Computed values

Compound, Space group, Method, Remark, Result
VKB2O6, #36, r2SCAN meta-GGA, -, fractional area of the dominant set of symmetry-equivalent faces on the Wulff polyhedron 81 %
Mo4Ta3Ti2, #139, r2SCAN meta-GGA, 59% if the elements aren't told apart, fractional area of the dominant set of symmetry-equivalent faces on the Wulff polyhedron 37.4 %
Nb3Mg2Tb2NaB12, #187, r²SCAN+rVV10, -, fractional area of the dominant set of symmetry-equivalent faces on the Wulff polyhedron 62 %; elongation of the equilibrium crystal shape 1; formation energy ΔEf for a 5 nm crystallite -0.455 eV atom⁻¹